Calculated properties

With PBEsol, we obtain for In4P3Cl3 in Cm a unit cell volume of 512.8 Å³ and a number of formula units Z of 2.
Calculations on Mg3Ag2Si2 in I-42d with r2SCAN+rVV10 yield a conventional cell volume of 506.8 Å³ and a number of atoms in the cell of 28.
With r2SCAN, we obtain for La4O4(O2)3 in C2/m a volume of the conventional unit cell (Z = 2) of 430.9 Å³.
Calculations on stannite Cu2MnSnS4 in I-42m with PET-OMat-S (machine-learned potential) yield a cell volume (16 atoms) of 329.2 Å³.